Calculated properties

When Sc2ZrNi4Ge2Si2 (Immm) is calculated with r²SCAN, the E_f is -0.79 eV atom⁻¹. When Ba1 Ca1 Sn1 (No. 62) is calculated with r²SCAN, the rate of change of the band gap with pressure is -30.8 meV/GPa, the calculated ∂Eg/∂(ln V) is 0.91 eV, the calculated direct-gap volume deformation potential aV is 1.03 eV and the bulk modulus is 29.6 GPa. We ran r2SCAN shifted to the HSE06 gap on chromium sesquisulfide (Cr2S3) (No. 2) and found that its calculated optical absorption onset relative to Eg is 0.27 eV, its direct optical absorption onset E_onset at 10 μm⁻¹ is 1.88 eV, its optical absorption coefficient for vertical transitions at a wavelength of 589 nm is 17 per μm and its maximum theoretical PV efficiency for a 0.5-micrometer-thick absorber (direct absorption only) is 22.8 %. We ran r2SCAN+U+rVV10 on Fe2TcCl8 (C2/m) and found that its electron effective mass in a direction tilted 2 degrees from the c axis is 14 mₑ and its conduction-band effective mass along b is 18 mₑ. We ran r2SCAN with HSE06 band edges on a Cl dopant on an O site in indium niobate (InNbO4) (No. 12) (site multiplicity 4, Wyckoff letter i, coordinates 0.13, 0, 0.99) (remark: further charges may be stable) and found that its 0–0 transition energy for hole capture starting from charge state 0 is 3.86 eV, its Franck–Condon relaxation energy on hole trapping by the 0 charge state is 0.77 eV, its ⟨ħω⟩ (h⁺ capture, initial q = 0) is 79 meV, its classical activation barrier to radiationless hole capture at a centre of charge 0 is 3.10 eV, its peak photon energy emitted if hole capture by the 0 charge state is radiative is 3.09 eV and its emission bandwidth at 300 K for hole capture by a center of charge 0 is 0.61 eV. We ran r²SCAN on Au6 Ca5 Sr1 (No. 65) and found that its ħω_p (intraband, unscreened) is 6.01 eV, its smallest eigenvalue of the unscreened plasma frequency tensor is 5.90 eV, its lowest plasmon frequency is 10.77 eV, its −Re(ε)/Im(ε) at a wavelength of 633 nm is 1.1, its solar absorptance at zero transmittance is 32 % and its daylight transmission at 10 nm thickness is 61 %. We ran r2SCAN+U on nickel pyrovanadate (Ni2V2O7) (No. 14) (T = 300 K) and found that its lattice thermal conductivity along the a axis is 7.7 W m⁻¹ K⁻¹, its κL,b is 8.8 W m⁻¹ K⁻¹ and its lattice thermal conductivity along the c axis is 8.4 W m⁻¹ K⁻¹. When n-type carriers in F1 Ge1 O4 P1 (No. 62) is calculated with HSE06 + spin-orbit coupling, the Seebeck coefficient (1e+18 cm⁻³ doping, 600 K) is -496 μV K⁻¹, the Seebeck coefficient (1e+19 cm⁻³ doping, 600 K) is -300 μV K⁻¹ and the Seebeck coefficient (1e+20 cm⁻³ doping, 600 K) is -126 μV K⁻¹. We ran r²SCAN on amorphous Pb40Te60 oxide (remark: a learned potential made the glass) and found that its static dielectric constant ε0 is 21.906. We ran r²SCAN on the Co1 Re3 (0001) surface (No. 194) and found that its Ead (intact CO2, r2SCAN) is -0.52 eV. We ran r²SCAN on Sr2NdTaO6 (P21/c) (at 300 K) and found that its size of cubic forces relative to harmonic forces in per cent for classical thermal motion is 16, its percentage contribution of four-phonon processes to the scattering of heat-carrying phonons is 15 and its percentage of lattice thermal conductivity from wave-like tunnelling is 23. We ran r²SCAN on the (101) surface of Y3HfN4 (C2/m) and found that its work function Φ is 1.71 eV. When TaRuRhIr (Pmmm) is calculated with r²SCAN, the electric field gradient Vzz at Rh is -1.82 ×10²¹ V/m² and the EFG asymmetry (Rh) is 0.33. When a vacancy on the Ge sublattice in Ga2 Ge2 O8 Sr1 (No. 14) (Wyckoff position 4e at (0.44, 0.7, 0.06)) is calculated with r2SCAN with HSE06 band edges (remark: further charges may be stable), the (0/2−) level relative to the valence band maximum is 3.15 eV, the (0/2−) level's depth below the conduction band minimum is 1.99 eV, the (2−/4−) level relative to the valence band maximum is 4.01 eV and the (2−/4−) level's depth below the conduction band minimum is 1.13 eV. We ran r2SCAN+rVV10 on NaCmI4 (P-1) and found that its average volume of sodium atoms by Bader partitioning is 10.7 Å^3, its mean Bader volume per curium atom is 21.6 Å^3 and its average volume of iodine atoms by Bader partitioning is 48.3 Å^3. We ran r2SCAN+rVV10 on Ra2OBrF (P3m1) and found that its energy above the hull (EAH) is 23 meV per atom, its cohesion energy is 4.77 eV atom⁻¹, its mass density is 6.62 g cm⁻³ and its formation enthalpy with spin-orbit coupling is -3.060 eV atom⁻¹. We ran r2SCAN shifted to the HSE06 gap on Dy1 O2 Sc1 Se1 (No. 11) and found that its index of refraction at 589 nm approximately perpendicular to the bc-plane is 2.31, its refractive index along the b axis at 589 nm is 2.35 and its principal refractive index at 589 nm (axis inclined 4° to c) is 2.48. We ran r²SCAN on Ge2 La1 Ru2 Sr1 (No. 99) and found that its bulk modulus B is 55 GPa. When monolayer Mo0.75W0.25Se2 stacked on monolayer PtSSe is calculated with r2SCAN+rVV10, the binding energy per unit area is 16.0 meV/Å^2, the vdW gap width is 3.52 Å and the interface dipole barrier is -0.0344 eV. When a neutral Ag vacancy in Ag2In2GeS6 (Cc) (site 4a at 0 0.09 0, Ag-rich) is calculated with r²SCAN, the formation energy without structural relaxation is 1.40 eV. We ran r²SCAN on Cu2 Mg1 S4 Si1 (No. 121) and found that its averaged Cu self-IFC is 64 N/m, its averaged Mg self-IFC is 102 N/m, its averaged Si self-IFC is 286 N/m and its averaged S self-IFC is 171 N/m. We ran r2SCAN+rVV10 on Mo2 S2 Te4 W1 (No. 156) and found that its 5p-projected electron count per Te site in the occupied bands is 4.0, its tellurium 5p band centre (filled states only, Fermi level at zero) is -3.18 eV, its 3p-projected electron count per S site in the occupied bands is 4.4 and its sulfur 3p band centre (filled states only, Fermi level at zero) is -4.50 eV. When Al3 Fe1 Rh2 (No. 123) is calculated with r²SCAN, the modulus of rigidity is 101 GPa, the Young modulus is 251 GPa, the Poisson's ratio σ is 0.24, the mass density is 7.31 g cm⁻³, the bulk modulus is 159 GPa and the universal anisotropy index (5G_V/GR + KV/KR − 6) is 0.49. We ran HSE06+D3(BJ) on LuH2I (R-3m) and found that its c13 is 7.95 GPa, its c33 is 65.51 GPa, its c44 is 13.40 GPa and its Poisson's ratio from the Hill-averaged bulk and shear moduli is 0.232.